Hf2Mn3Al (space group P63/mmc) | r2SCAN | unscreened free-carrier plasma energy ħω_p: 2.02 eV | lowest plasmon energy: 17.41 eV | αs (opaque sample): 43 % | visible light transmittance of a 10 nm film: 22 % | mean imaginary dielectric constant ε₂ due to interband transitions at wavelengths of 800 to 2500 nm: 40